DFT results

AuDyNi₄ (F-43m, cubic) by r2SCAN meta-GGA → E_hull 22 meV per atom, N(E_F) 0.82 per eV per atom, bare Sommerfeld coefficient 11.58 mJ/(mol K²), crystal density 11.97 g/cm3, M_tot (excl. 4f) 1.37 μB per formula unit, DFT+SOC formation energy -0.375 eV per atom
Nb₂Se₄TaTe₂ (P3m1, trigonal) by r2SCAN+rVV10 → E_hull 61 meV per atom, cohesive energy (E_coh) 4.97 eV per atom, N(E_F) 0.43 per eV per atom, bare Sommerfeld coefficient 9.09 mJ/(mol K²), crystal density 6.96 g/cm3, DFT+SOC formation energy -0.778 eV per atom
Fe₂Pt₈Rh (C2/m, monoclinic) by r2SCAN meta-GGA → E_hull 38 meV per atom, cohesive energy (E_coh) 5.67 eV per atom, N(E_F) 0.87 per eV per atom, bare Sommerfeld coefficient 22.4 mJ/(mol K²), crystal density 18.18 g/cm3, DFT+SOC formation energy -0.180 eV per atom
MgYZn₂ (P6₃/mmc, hexagonal) by r2SCAN meta-GGA → E_hull 11 meV per atom, cohesive energy (E_coh) 2.54 eV per atom, N(E_F) 0.27 per eV per atom, bare Sommerfeld coefficient 2.56 mJ/(mol K²), crystal density 5.05 g/cm3